Simulation summary

At the r²SCAN level, Y$_{3}$GaS$_{6}$ in Cmc2$_{1}$ (at 600 K) shows a phonon thermal conductivity along the a axis of 2.0 W/m-K, a lattice thermal conductivity along the b axis of 1.5 W/m-K and a lattice thermal conductivity κ$_{l}$ in the c direction of 2.1 W/m-K. At the r²SCAN level, Na2PdS2 in Cmc21 (at 300 K) shows a lattice thermal conductivity of 2.5 W/m-K, a lattice thermal conductivity without isotope scattering of 2.6 W/m-K, a polycrystalline lattice thermal conductivity (100 nm grain size) of 2.1 W/m-K, a phonon thermal diffusivity of 1.3 mm²/s, a constant-volume heat capacity of 1.93 MJ/(m³ K) and a heat-capacity-weighted anharmonic phonon linewidth as a percentage of frequency of 3.4. At the r²SCAN level, Cu$_{2}$ZnSnSe$_{3}$S in P1 (at 300 K) shows a phonon thermal conductivity along the a axis of 6.0 W/m-K, a lattice thermal conductivity along the b axis of 6.3 W/m-K and a lattice thermal conductivity κ$_{l}$ in the c direction of 6.7 W/m-K. At the r²SCAN level, CrB-type YGe (at 600 K) (remark: metallic, and in good metals electrons carry most of the heat; by r2SCAN, their part is 26 W/(m K) at 300 K; the lattice part leaves out scattering by electrons, so may be too high) shows a phonon thermal conductivity along the a axis of 8.5 W/m-K, a lattice thermal conductivity along the b axis of 4.2 W/m-K and a lattice thermal conductivity κ$_{l}$ in the c direction of 7.9 W/m-K. According to r²SCAN, Gd3CuSiS7 in P63 (at 300 K) has a phonon thermal conductivity along the a axis of 2.1 W/m-K, a lattice thermal conductivity along the b axis of 2.1 W/m-K and a lattice thermal conductivity κ$_{l}$ in the c direction of 2.8 W/m-K. At the r2SCAN+rVV10 level, WMo$_{3}$Te$_{4}$S$_{4}$ in P$\bar{6}$m2 (at 600 K) (remark: metallic, and in good metals electrons carry most of the heat; the lattice part leaves out scattering by electrons, so may be too high) shows a lattice thermal conductivity of 17 W/m-K, a lattice thermal conductivity without isotope scattering of 18 W/m-K, a polycrystalline lattice thermal conductivity (100 nm grain size) of 9.8 W/m-K, a phonon thermal diffusivity of 9.0 mm²/s, a constant-volume heat capacity of 1.87 MJ/(m³ K) and a heat-capacity-weighted anharmonic phonon linewidth as a percentage of frequency of 0.77. According to r2SCAN+rVV10, W3MoSe6S2 in P3m1 (at 300 K) has a lattice thermal conductivity of 49 W/m-K, a lattice thermal conductivity without isotope scattering of 55 W/m-K, a polycrystalline lattice thermal conductivity (100 nm grain size) of 18 W/m-K, a phonon thermal diffusivity of 26 mm²/s, a constant-volume heat capacity of 1.87 MJ/(m³ K) and a heat-capacity-weighted anharmonic phonon linewidth as a percentage of frequency of 0.21. According to r2SCAN+rVV10, InSiSe3 in P-31m (at 300 K) has a phonon thermal conductivity along the a axis of 4.2 W/m-K, a lattice thermal conductivity along the b axis of 4.2 W/m-K and a lattice thermal conductivity κ$_{l}$ in the c direction of 1.6 W/m-K.